DFT results

When La2CoRu (space group P21/m) is calculated with r2SCAN, the states at the Fermi level is 0.67 per eV per atom.
When MgGe2 (space group R-3m) is calculated with LDA, the volume is 20.4 Å³/atom.